DFT (r2SCAN) predicts that La2NbO5 (I4/m) has a formation energy of -3.38 eV atom⁻¹.
WC predicts that CsBrF2 (No. 194) (remark: doubtful: it includes the strain energy of another functional's geometry) has a formation energy of -1.83 eV atom⁻¹.
rev-vdW-DF2 predicts that NaB13C2 (No. 74) has a formation energy of -0.17 eV atom⁻¹.
DFT (r2SCAN) gives Ag2CuNpO6 (C2/m) a formation energy of -1.36 eV atom⁻¹.